Simulation summary

IrAl3 (P-6m2, hexagonal)
functional: DFT-PBEsol
cell volume: 60.73 Å³
number of formula units Z: 1

TiIr4Pt (F-43m, cubic)
functional: DFT-PBEsol
volume of the unit cell: 370.7 Å³
number of formula units Z: 4
volume per atom: 15.45 Å³

FeGa3 (P42/mnm)
functional: DFT-r2SCAN
volume of the conventional unit cell: 248.3 Å³
number of atoms in the cell: 16
volume per atom: 15.52 Å³

GaAl5P6 (Pmm2, orthorhombic)
functional: RPBE
volume of the unit cell (12 atoms): 257.0 Å³